| crystal | space group | functional | result |
|---|---|---|---|
| LaAuO3 | P21/c | r²SCAN | shear elastic modulus 40 GPa; modulus of elasticity 106 GPa |
| RbU2O6 | P4mm | r²SCAN | shear elastic modulus 62 GPa; modulus of elasticity 163 GPa |
| Zr(C2O4)(OH)2 | C2/c | r²SCAN | shear elastic modulus 28.8 GPa; modulus of elasticity 74.8 GPa; Poisson's coefficient ν 0.30; density ρ 3.16 g/cm3; K 48.0 GPa; universal anisotropy index A^U 3.8 |
| C14H15BrN2O | P21 | r²SCAN+rVV10 | shear elastic modulus 5.0 GPa; modulus of elasticity 13.0 GPa; Poisson's coefficient ν 0.29; density ρ 1.58 g/cm3; K 10.1 GPa; universal anisotropy index A^U 1.1 |